r²SCAN+rVV10 predicts that P63/mmc Mg(0001) on Fm-3m CaS(100) (remark: this method failed a lab check: work of separation) has an ideal work of separation of 0.445 J m⁻².
r²SCAN+rVV10 gives Ag(001)/C-terminated Ti$_{3}$AlC(001) (antiperovskite structure) an ideal work of separation of 1.99 J m⁻², a work of adhesion (limited to the metal's work of cohesion) of 1.99 J m⁻², a Young's contact angle of 58 degrees and an equilibrium interface separation d$_{eq}$ of 2.11 Å.
r²SCAN+rVV10 predicts that a tetragonal BaSrTi$_{2}$O$_{6}$(110) [perovskite (100)]/cubic CaS(100) junction has an ideal work of separation of 1.75 J m⁻², a closest atomic contact across the interface of 2.43 Å and an interface dipole potential of 0.07 eV.
r²SCAN+rVV10 gives an orthorhombic Ag$_{2}$SO$_{4}$(011)/α-Ge$_{3}$N$_{4}$(10$\bar{1}$0) junction an ideal work of separation of 1.70 J m⁻², a closest atomic contact across the interface of 1.84 Å and an interface dipole potential of -0.0782 eV.
r²SCAN+rVV10 predicts that a SnSe(100) (Pnma)/rhombohedral LaCuO$_{2}$(11$\bar{2}$0) junction has an ideal work of separation of 0.70 J m⁻², a closest atomic contact across the interface of 2.17 Å and an interface dipole potential of 1.18 eV.
r²SCAN+rVV10 gives Al(001)/ZrC(001) (rock salt structure) (remark: this method failed its lab check) an ideal work of separation of 2.21 J m⁻², a work of adhesion (limited to the metal's work of cohesion) of 2.21 J m⁻² and a Young's contact angle of 32 degrees.
r²SCAN+rVV10 predicts that a cubic MgAu(110)/zinc-blende ZnTe(110) junction (remark: this method failed a lab check: work of separation) has an ideal work of separation of 0.670 J m⁻².
r²SCAN+rVV10 gives bilayer CrAgP2Se6 (remark: this method failed a lab check: work of separation) a W$_{sep}$ of 0.259 J m⁻².
r²SCAN+rVV10 gives a tetragonal PaAs$_{2}$(001)/bcc Mo(110) junction an ideal work of separation of 3.11 J m⁻², a closest atomic contact across the interface of 2.50 Å and a ΔΦ (PaAs$_{2}$ relative to Mo) of -0.109 eV.
r²SCAN+rVV10 gives an orthorhombic SrCaSn(001)/hexagonal CdSe(0001)A junction an ideal work of separation of 1.12 J m⁻², a closest atomic contact across the interface of 2.76 Å and an interface dipole potential of -1.11 eV.
r²SCAN+rVV10 gives Pm-3m CoAl(100) on R-3m LiCoO2(10-14) (remark: this method failed a lab check: work of separation) an ideal work of separation of 4.16 J m⁻².
r²SCAN+rVV10 predicts that a CsCl-type HoHg(110)/tetragonal RbAlF$_{4}$(100) junction, fit 4 (remark: this method failed a lab check: work of separation) has an ideal work of separation of 0.706 J m⁻².